formula; method; spin moment of cobalt [Bohr magnetons]; expt.
cubic perovskite RbCoF3; LAK; 2.64; RbCoF3 (phase not stated): ordered moment 3 μB (for Co, 4.2 K)